Calculated properties

Sn2Ge3SeTe4 (Cm), neutral Ge vacancy (site 3 of 3), 30-atom cell, from the pure elements by optPBE-vdW (remark: doubtful: it includes the strain energy of another functional's geometry) -> formation energy E<sub>f</sub> 0.3 eV
GaAgSc<sub>2</sub> (Fm-3m, no. 225), neutral C<sub>i</sub> center, vs. pure elements, 32 atoms/cell by r2SCAN+SOC (remark: doubtful: it includes the strain energy of another functional's geometry) -> formation energy E<sub>f</sub> 0.2 eV
In<sub>3</sub>Se<sub>2</sub> (Fdd2, no. 43), neutral Se<sub>i</sub> center, In-rich case, periodic cell with 30 atoms by rev-vdW-DF2 (remark: doubtful: it includes the strain energy of another functional's geometry) -> formation energy E<sub>f</sub> 1.7 eV
β-FeB, neutral V<sub>Fe</sub> center, Fe-rich limit by r2SCAN -> formation energy E<sub>f</sub> 1.8 eV